Calculated properties

PBEsol predicts that In5RhLa3 (P-62m, No. 189) has a 300 K nanowire resistivity for a square cross section 8 nm on a side of 98.0 μΩ·cm.
PBEsol predicts that HfTi3N2 (Amm2) has a ΔH_f of -1.4 eV/atom.
r2SCAN gives UOs2Be2 (I4/mmm) a ΔH_f of -0.2 eV/atom.
PBEsol gives Mo3Ti (Cmmm, No. 65) a volume per atom of 15 Å³/atom.
r2SCAN+rVV10 gives GaAlHfS5 (P-3m1) a theoretical E_gap of 1.2 eV.
HSE06 gives CsBe4P3 (P4/mmm) a theoretical E_gap of 1.4 eV.
r2SCAN gives a crystal of GaAs grown at anion share 0.7 and a temperature of 475 °C, with cadmium doping of 10^17.5 per cm³ (remark: an upper limit) a compensating charge density (log10 of the value in cm⁻³) of 12.
HSE06 gives the (100) face of Al5P2As3 (I-4m2, No. 119) (4.0-Å-thick slab) a surface EA of 3.4 eV.
r2SCAN gives Bi3LaCaBa2 (P213, No. 198) a theoretical E_gap of 0.9 eV.
r2SCAN predicts that Na2AuSb (Cmcm) has a ΔH_f of -0.5 eV/atom.
r2SCAN gives KAg4GaSe4 (P-42m) a volume per atom of 30 Å³/atom.
r2SCAN gives MoNaS2 (P-1, No. 2) a volume per atom of 17 Å³/atom.